Compound  Space group  System  Theory  Remark  Result
CuInHfS$_{4}$  Imma  antisite In on the Hf sublattice, in the growth that favours it most  r2SCAN with HSE06 band edges  -  formation energy at the VBM for charge state 0 0.86 eV; formation energy at the VBM for charge state -1 0.88 eV
α-Sr$_{3}$(PO$_{4}$)$_{2}$  R-3m  C at the O position, site 6c at 0 0 0.33, in the growth that favours it most  r2SCAN with HSE06 band edges  further charges may be stable  formation energy at the VBM for charge state -2 12.84 eV
BaSrZn$_{2}$O$_{2}$Se$_{2}$  P3m1  Ba vacancy, in the growth that favours it most  r2SCAN with HSE06 band edges  -  formation energy at the VBM for charge state +4 -1.34 eV; formation energy at the VBM for charge state -1 4.05 eV; formation energy at the VBM for charge state -2 5.17 eV
Sr$_{5}$P$_{8}$  C2/m  As at the P position, site 4i at 0.29 0 0.74, in the growth that favours it most  r2SCAN+rVV10 with HSE06 band edges  -  formation energy at the VBM for charge state +2 0.72 eV; formation energy at the VBM for charge state +1 0.29 eV; formation energy at the VBM for charge state 0 0.03 eV; formation energy at the VBM for charge state -1 2.14 eV; formation energy at the VBM for charge state -2 4.40 eV
MgCd$_{2}$S$_{3}$  Imm2  antisite Cd on the S sublattice, site 2b at 0 0.5 0.27, in the growth that favours it most  r2SCAN with HSE06 band edges  -  formation energy at the VBM for charge state +3 -0.98 eV; formation energy at the VBM for charge state +2 -0.72 eV
InSbS$_{3}$  Pnma  Eu at the Sb position, in the growth that favours it most  r2SCAN+rVV10 with HSE06 band edges  -  formation energy at the VBM for charge state +1 0.65 eV; formation energy at the VBM for charge state 0 0.60 eV; formation energy at the VBM for charge state -1 1.59 eV
CdZnO$_{2}$  Pna2$_{1}$  antisite Cd on the Zn sublattice, in the growth that favours it most  r2SCAN with HSE06 band edges  -  formation energy at the VBM for charge state 0 0.43 eV
beta-PtO2  Pnnm  Sm on Pt's site, in equilibrium with the phases into which the crystal would decompose  r2SCAN with HSE06 band edges  -  formation energy at the VBM for charge state 0 3.98 eV; formation energy at the VBM for charge state -1 4.08 eV
Cu6SnWS8  F-43m  Co on Sn's site, in the growth that favours it most  r2SCAN with HSE06 band edges  further charges may be stable  formation energy at the VBM for charge state +1 -0.24 eV; formation energy at the VBM for charge state -2 2.67 eV
BaYCuTe2Se  Cmcm  La on Ba's site, in the growth that favours it most  r2SCAN+rVV10 with HSE06 band edges  -  formation energy at the VBM for charge state +1 -0.17 eV; formation energy at the VBM for charge state 0 1.07 eV
beta-Si$_{3}$N$_{4}$  -  C interstitial defect, in the growth that favours it most  r2SCAN with HSE06 band edges  -  formation energy at the VBM for charge state +4 3.15 eV; formation energy at the VBM for charge state +3 3.26 eV; formation energy at the VBM for charge state +2 3.75 eV; formation energy at the VBM for charge state +1 4.62 eV
Ba$_{4}$Ti$_{3}$O$_{10}$  Fmm2  C at the O position, site 8d at 0.24 0 0.27, in the growth that favours it most  r2SCAN with HSE06 band edges  further charges may be stable  formation energy at the VBM for charge state -2 9.48 eV
Pb$_{5}$ZrTi$_{4}$O$_{15}$  Cmm2  F at the O position, site 2b at 0 0.5 0.89, in the growth that favours it most  r2SCAN with HSE06 band edges  further charges may be stable  formation energy at the VBM for charge state +1 -1.66 eV
Cu2HgSiTe3Se  Cm  N on Te's site, site 4b at 0.13 0.23 0.76, in the growth that favours it most  r2SCAN+rVV10 with HSE06 band edges  -  formation energy at the VBM for charge state 0 3.62 eV; formation energy at the VBM for charge state -1 3.65 eV
RbTmP$_{4}$O$_{12}$  P2$_{1}$/c  H interstitial defect, in the growth that favours it most  r2SCAN with HSE06 band edges  -  formation energy at the VBM for charge state +1 -2.43 eV; formation energy at the VBM for charge state -1 6.27 eV
BiCuW$_{2}$O$_{8}$  P-1  Sn at the Bi position, in the growth that favours it most  r2SCAN with HSE06 band edges  -  formation energy at the VBM for charge state -1 2.32 eV
ScSb$_{3}$Te$_{6}$  R-3m  antisite Te on the Sb sublattice, in the growth that favours it most  r2SCAN+rVV10 with HSE06 band edges  -  formation energy at the VBM for charge state +1 0.13 eV; formation energy at the VBM for charge state 0 0.97 eV; formation energy at the VBM for charge state -1 1.27 eV
GaAl3P4  P-43m  Ga vacancy, in the growth that favours it most  r2SCAN with HSE06 band edges  further charges may be stable  formation energy at the VBM for charge state -3 7.88 eV
ThCl$_{4}$  I4$_{1}$/amd  La at the Th position, in the growth that favours it most  r2SCAN+rVV10 with HSE06 band edges  further charges may be stable  formation energy at the VBM for charge state 0 1.60 eV; formation energy at the VBM for charge state -1 2.82 eV
SrBe$_{3}$O$_{4}$  P-62c  F at the O position, site 2d at 2/3 1/3 0.25, in the growth that favours it most  r2SCAN with HSE06 band edges  -  formation energy at the VBM for charge state +1 -3.40 eV
LiTlS  P4/nmm  antisite Tl on the Li sublattice, in the growth that favours it most  r2SCAN+rVV10 with HSE06 band edges  -  formation energy at the VBM for charge state +2 -0.64 eV; formation energy at the VBM for charge state +1 0.64 eV; formation energy at the VBM for charge state 0 1.49 eV; formation energy at the VBM for charge state -1 3.44 eV; formation energy at the VBM for charge state -2 5.24 eV
HfTi3O8  P-1  interstitial O, in the growth that favours it most  r2SCAN with HSE06 band edges  -  formation energy at the VBM for charge state +2 1.20 eV; formation energy at the VBM for charge state +1 1.82 eV; formation energy at the VBM for charge state 0 3.06 eV; formation energy at the VBM for charge state -1 5.49 eV; formation energy at the VBM for charge state -2 7.29 eV
CdSiSb$_{2}$  I-42d  H interstitial defect, in the growth that favours it most  r2SCAN+rVV10 with HSE06 band edges  -  formation energy at the VBM for charge state +1 1.34 eV; formation energy at the VBM for charge state -1 1.89 eV
In$_{3}$AlSb$_{4}$  P-43m  In self-interstitial, in the growth that favours it most  r2SCAN+rVV10 with HSE06 band edges  further charges may be stable  formation energy at the VBM for charge state +2 1.41 eV; formation energy at the VBM for charge state +1 1.25 eV; formation energy at the VBM for charge state 0 2.08 eV
Pd(IO$_{3}$)$_{2}$  Pbca  O vacancy, site 8c at 0.18 -0.01 0.45, in equilibrium with the phases into which the crystal would decompose  r2SCAN+rVV10 with HSE06 band edges  -  formation energy at the VBM for charge state 0 0.92 eV; formation energy at the VBM for charge state -1 2.96 eV
La2As4O9  P-1  O vacancy, site 2i at 0.15 0.6 0.64, in the growth that favours it most  r2SCAN with HSE06 band edges  further charges may be stable  formation energy at the VBM for charge state +2 -2.43 eV; formation energy at the VBM for charge state +1 -0.24 eV; formation energy at the VBM for charge state 0 1.79 eV; formation energy at the VBM for charge state -1 5.32 eV; formation energy at the VBM for charge state -2 8.97 eV
orthorhombic perovskite SrHfO$_{3}$  Pnma  H interstitial defect, in the growth that favours it most  r2SCAN with HSE06 band edges  -  formation energy at the VBM for charge state +1 -1.70 eV; formation energy at the VBM for charge state -1 6.60 eV
BiCdS2Br  C2/m  In on Cd's site, site 2a at 0 0 0, in the growth that favours it most  r2SCAN with HSE06 band edges  -  formation energy at the VBM for charge state +1 -1.56 eV
Cd$_{3}$O$_{2}$S  Cc  antisite Cd on the S sublattice, in the growth that favours it most  r2SCAN with HSE06 band edges  -  formation energy at the VBM for charge state 0 0.13 eV
Ag2HgGeS4  I-42m  Hg vacancy, in the growth that favours it most  r2SCAN with HSE06 band edges  further charges may be stable  formation energy at the VBM for charge state +2 1.29 eV; formation energy at the VBM for charge state 0 1.63 eV; formation energy at the VBM for charge state -1 2.25 eV; formation energy at the VBM for charge state -2 2.55 eV
MgMoO4·H2O  P-1  O vacancy, site 2i at 0.41 0.03 0.22, in the growth that favours it most  r2SCAN with HSE06 band edges  further charges may be stable  formation energy at the VBM for charge state +2 -4.27 eV; formation energy at the VBM for charge state +1 -0.52 eV; formation energy at the VBM for charge state 0 1.58 eV
CdGaAsS  R3m  antisite As on the S sublattice, in the growth that favours it most  r2SCAN with HSE06 band edges  further charges may be stable  formation energy at the VBM for charge state 0 0.96 eV; formation energy at the VBM for charge state -1 1.34 eV